When Bi4Mg2Sr3 (C2/m) is calculated with r2SCAN+rVV10, the states at the Fermi level per eV per atom of its element (Sr 4d) is 0.33, the states at the Fermi level per eV per atom of its element (Bi 6s) is 0.034 and the states at the Fermi level per eV per atom of its element (Bi 6p) is 0.94. When Co3CrMn4 (P4/mmm) is calculated with r²SCAN, the states at the Fermi level per eV per atom of its element (Cr 3d) is 0.47, the states at the Fermi level per eV per atom of its element (Mn 3d) is 0.44 and the states at the Fermi level per eV per atom of its element (Co 3d) is 0.53. We ran r²SCAN on In4PtRh (P4/mmm) and found that its states at the Fermi level per eV per atom of its element (Rh 4d) is 0.52, its states at the Fermi level per eV per atom of its element (Pt 5d) is 0.21, its states at the Fermi level per eV per atom of its element (In 5s) is 0.061 and its states at the Fermi level per eV per atom of its element (In 5p) is 0.33. We ran r²SCAN on Zn2In2Bi (P4/mbm) and found that its states at the Fermi level per eV per atom of its element (Zn 3d) is 0.007, its states at the Fermi level per eV per atom of its element (In 5s) is 0.13, its states at the Fermi level per eV per atom of its element (In 5p) is 0.32, its states at the Fermi level per eV per atom of its element (Bi 6s) is 0.031 and its states at the Fermi level per eV per atom of its element (Bi 6p) is 0.48. We ran r²SCAN on Cu2Mg2Sr (I4/mmm) and found that its states at the Fermi level per eV per atom of its element (Sr 4d) is 0.78 and its states at the Fermi level per eV per atom of its element (Cu 3d) is 0.066. When CrGeO6Rh (P42nm) is calculated with r2SCAN+U, the states at the Fermi level per eV per atom of its element (Cr 3d) is 0.14, the states at the Fermi level per eV per atom of its element (Rh 4d) is 0.20, the states at the Fermi level per eV per atom of its element (Ge 4s) is 0.001, the states at the Fermi level per eV per atom of its element (Ge 4p) is 0.002 and the states at the Fermi level per eV per atom of its element (O 2p) is 0.054. When AlRu3Sc2 (Cmmm) is calculated with r²SCAN, the states at the Fermi level per eV per atom of its element (Sc 3d) is 0.30, the states at the Fermi level per eV per atom of its element (Ru 4d) is 1.06 and the states at the Fermi level per eV per atom of its element (Al 3p) is 0.28. We ran r²SCAN on FeIrPtRh (Pmmm) and found that its states at the Fermi level per eV per atom of its element (Fe 3d) is 0.48, its states at the Fermi level per eV per atom of its element (Rh 4d) is 0.68, its states at the Fermi level per eV per atom of its element (Ir 5d) is 0.73 and its states at the Fermi level per eV per atom of its element (Pt 5d) is 0.44. We ran r²SCAN on Co2Ge4Y3 (C2/m) and found that its states at the Fermi level per eV per atom of its element (Y 4d) is 0.36, its states at the Fermi level per eV per atom of its element (Co 3d) is 0.58, its states at the Fermi level per eV per atom of its element (Ge 4s) is 0.026 and its states at the Fermi level per eV per atom of its element (Ge 4p) is 0.16. We ran r²SCAN on Ga2NiRh4Zn (P4/mmm) and found that its states at the Fermi level per eV per atom of its element (Ni 3d) is 0.96, its states at the Fermi level per eV per atom of its element (Rh 4d) is 0.37, its states at the Fermi level per eV per atom of its element (Zn 3d) is 0.009, its states at the Fermi level per eV per atom of its element (Ga 4s) is 0.023 and its states at the Fermi level per eV per atom of its element (Ga 4p) is 0.099. We ran r²SCAN on CrRh2Te4 (C2/m) and found that its states at the Fermi level per eV per atom of its element (Cr 3d) is 0.52, its states at the Fermi level per eV per atom of its element (Rh 4d) is 0.30, its states at the Fermi level per eV per atom of its element (Te 5s) is 0.032 and its states at the Fermi level per eV per atom of its element (Te 5p) is 0.24. When Cu2Hf4O (Fd-3m) is calculated with r²SCAN, the states at the Fermi level per eV per atom of its element (Hf 5d) is 0.83, the states at the Fermi level per eV per atom of its element (Cu 3d) is 0.17 and the states at the Fermi level per eV per atom of its element (O 2p) is 0.049.